Calculated properties

NiS6F2 (C2/m) by r2SCAN+rVV10 -> K/μ 2.05, longitudinal wave velocity 3.76 km/s, shear sound velocity 2.04 km/s, average elastic wave velocity vm 2.28 km/s, T_Debye 256 K, minimum phonon thermal conductivity 0.62 W/m·K
MnFeNb4O12 (P2_1, No. 4) by r2SCAN+U -> K/μ 2.54, longitudinal wave velocity 6.59 km/s, shear sound velocity 3.35 km/s, average elastic wave velocity vm 3.75 km/s, T_Debye 493 K, minimum phonon thermal conductivity 1.4 W/m·K
SrLaIn (P6_3/mmc, No. 194) by DFT (r2SCAN) (remark: metallic, and in good metals electrons carry most of the heat) -> K/μ 1.44, longitudinal wave velocity 3.52 km/s, shear sound velocity 2.11 km/s, average elastic wave velocity vm 2.34 km/s, T_Debye 213 K, minimum phonon thermal conductivity 0.41 W/m·K
Sc6As3SeS2 (C2/m) by DFT (r2SCAN) (remark: metallic, and in good metals electrons carry most of the heat) -> K/μ 1.48, longitudinal wave velocity 6.27 km/s, shear sound velocity 3.74 km/s, average elastic wave velocity vm 4.14 km/s, T_Debye 457 K, minimum phonon thermal conductivity 1.1 W/m·K
RuRh5B4 (C2/m, No. 12) by DFT (r2SCAN) (remark: metallic, and in good metals electrons carry most of the heat) -> K/μ 2.50, longitudinal wave velocity 6.37 km/s, shear sound velocity 3.25 km/s, average elastic wave velocity vm 3.65 km/s, T_Debye 487 K, minimum phonon thermal conductivity 1.4 W/m·K
LaNi3Pt2 (Cmmm, No. 65) by DFT (r2SCAN) (remark: metallic, and in good metals electrons carry most of the heat) -> K/μ 2.30, longitudinal wave velocity 4.65 km/s, shear sound velocity 2.44 km/s, average elastic wave velocity vm 2.73 km/s, T_Debye 323 K, minimum phonon thermal conductivity 0.84 W/m·K
Ag2Au3S3 (C2, No. 5) by r2SCAN+rVV10 (remark: metallic, and in good metals electrons carry most of the heat) -> K/μ 4.22, longitudinal wave velocity 2.56 km/s, shear sound velocity 1.09 km/s, average elastic wave velocity vm 1.23 km/s, T_Debye 131 K, minimum phonon thermal conductivity 0.34 W/m·K
FeAl (Imma, No. 74) by DFT (r2SCAN) (remark: metallic, and in good metals electrons carry most of the heat) -> K/μ 1.77, longitudinal wave velocity 6.71 km/s, shear sound velocity 3.81 km/s, average elastic wave velocity vm 4.24 km/s, T_Debye 540 K, minimum phonon thermal conductivity 1.5 W/m·K